Computed values

Calculations on LaLiS8Y4 [I-4] with HSE06 yield a unit cell volume (28 atoms) of 583.2 Å³. With r2SCAN+rVV10, we obtain for PbTe [P6_3/mmc] a volume of the conventional unit cell (Z = 4) of 275.6 Å³ and a volume per atom of 34.45 Å³. Calculations on Al2CaZn2 [I4/mmm] with HSE06 yield a cell volume of 195.1 Å³ and a number of formula units Z of 2. With HSE06, we obtain for AgLuSeTe [R-3m] a unit cell volume (hexagonal axes) of 637.7 Å³ and a number of atoms in the cell of 24. Calculations on K2Pt2Sn [C2/c] with r2SCAN+rVV10 yield a cell volume (20 atoms) of 523.8 Å³ and a volume per atom of 26.19 Å³. With HSE06, we obtain for F6MnSi [R-3] a volume of the conventional unit cell (hexagonal axes, Z = 3) of 309.4 Å³ and a volume per atom of 12.89 Å³. Calculations on Si [Ia-3] with LAK yield a cell volume V of 298.8 Å³ and a number of atoms in the cell of 16. Calculations on IrO3Sr2 [Immm] with r2SCAN yield a unit cell volume (Z = 2) of 181.7 Å³.